Computed values

Crystal, Symmetry, Case, Functional, Calculated E_gap [eV]
Sr₁₆Y₇InTa₈O₄₈, "I4/m, no. 87", -, HSE06 hybrid DFT, 5.5
EuAg₄In₈, "I4/mmm, no. 139", -, r2SCAN meta-GGA, 0.0
CaMg5Pd6, P2/m, -, r2SCAN meta-GGA, 0.0
SrZnSi₂N₄, "I4̄, no. 82", with the lattice vectors of CaZnSi₂N₄, GW (G0W0 from HSE06), 4.0
EuCuOTe, "P4/nmm, no. 129", -, HSE06 hybrid DFT, 0.0
Ba₆Lu₂W₃O₁₈, "R3̄m, no. 166", -, HSE06 hybrid DFT, 4.1
GdCu2In, Fm-3m, -, AM05, 0.0
KMoCl₆, "R3̄, no. 148", -, vdW-DF, 0.0